Simulation summary

AlB₃Sb₄ [P6̄m2] | PBE+D3(BJ) | unit-cell volume 193.5 Å³ | number of formula units Z 1 | volume per atom 24.19 Å³
BNiTe₃ [P3̄1m] | r2SCAN+rVV10 | unit cell volume (Z = 2) 220.6 Å³
Ga₃LaRu [I4mm] | r2SCAN+rVV10 | cell volume V 195.3 Å³ | number of atoms in the cell 10
LuN₅Sc₄ [I4/m] | PBEsol | unit-cell volume (Z = 2) 230.3 Å³ | volume per atom 11.52 Å³